Crystal & Symmetry & Functional & Result \\
\hline
Nb4W2Si3Ge & Amm2 & r2SCAN & unit cell volume (20 atoms) 309.9 Å³ \\
CaLaCuSe$_{3}$ & P2$_{1}$/m, no. 11 & HSE06 & unit cell volume 313.6 Å³; number of formula units Z 2; volume per atom 26.13 Å³ \\
Ti & P6/mmm & HSEsol & unit cell volume (3 atoms) 49.37 Å³; volume per atom 16.46 Å³ \\
Sn$_{2}$SiGe$_{5}$ & P3m1, no. 156 & GFN1-xTB (tight binding) & unit cell volume 207.1 Å³; number of atoms in the cell 8; volume per atom 25.88 Å³ \\
Sn$_{3}$Se$_{3}$S$_{2}$Te & P1, no. 1 & rVV10 & unit cell volume (Z = 1) 243.4 Å³ \\
HfSnSe$_{4}$ & P4$_{1}$22, no. 91 & r2SCAN & unit cell volume 644.9 Å³; number of atoms in the cell 24 \\
La$_{2}$Sc$_{4}$P$_{2}$S & Cm, no. 8 & r2SCAN & unit cell volume 417.9 Å³; number of formula units Z 2; volume per atom 23.22 Å³ \\
Rb2VBr2I4 & I4/mmm & r2SCAN & unit cell volume (18 atoms) 689.1 Å³ \\
γ-TiAl & P4/mmm, no. 123 & LDA & unit cell volume (Z = 1) 30.63 Å³ \\
ZnTe & R3m & PET-OMAD-S (machine-learned potential) & unit cell volume (hexagonal axes, Z = 3) 168.1 Å³; volume per atom 28.01 Å³ \\
SrAgBi & P4/nmm & r2SCAN & unit cell volume 179.6 Å³; number of formula units Z 2 \\
Ac2AgSbO6 & C2/m & r2SCAN & unit cell volume 304.2 Å³; number of formula units Z 2 \\